crystal, symmetry, method, result
triclinic C38H38O4, P-1, r2SCAN+rVV10, unit cell volume (80 atoms) 708.8 Å³; volume per atom 8.860 Å³
BaZnOS, Cmcm, r2SCAN, cell volume V (Z = 4) 312.5 Å³; volume per atom 19.53 Å³